| compound | symmetry | system | theory | remark | highest Γ-point phonon frequency [cm^-1] |
|---|---|---|---|---|---|
| Mn5Fe | P-62m | - | MEAM (force field) | without LO-TO splitting | 238 |
| ZnB2O4 | I4/m, #87 | - | DFT-PBEsol | without LO-TO splitting | 1199 |
| AgPdF6 | Cc | - | DFT-r2SCAN | without LO-TO splitting | 620 |
| AlTe | Fm-3m, #225 | -0.75% [001] uniaxial strain | DFT (LDA) | without LO-TO splitting | 170 |
| La3Sb2Te | P-3m1, #164 | - | DFT-r2SCAN | without LO-TO splitting | 142 |
| GaIn2PSb2 | P-4m2, #115 | fixed In2GaAsSb2 cell | PET-OMat-S (machine-learned potential) | without LO-TO splitting | 269 |
| CdI2-type MgI2 | - | - | r2SCAN+rVV10 | without LO-TO splitting | 264 |
| HgAg2GeSe2S2 | Fmm2, #42 | - | r2SCAN+rVV10 | has imaginary modes; without LO-TO splitting | 354 |